Simulation summary

| Formula | Symmetry | Functional | Result |
|---|---|---|---|
| triclinic NiScV2O8 | P-1, triclinic | r²SCAN+U | conventional cell volume 144.6 Å³; number of formula units Z 1; volume per atom 12.05 Å³ |
| hexagonal NbWS4 | P-6m2, hexagonal | rVV10 | conventional cell volume (Z = 1) 115.8 Å³; volume per atom 19.31 Å³ |
| orthorhombic ordered In0.8Ga0.2P0.6Sb0.4 | Imm2, orthorhombic | PET-OMat-S (machine-learned potential) | conventional cell volume (20 atoms) 579.7 Å³ |
| monoclinic Cs2NpO2Br4 | C2/m, monoclinic | r²SCAN+U | conventional cell volume (18 atoms) 604.3 Å³ |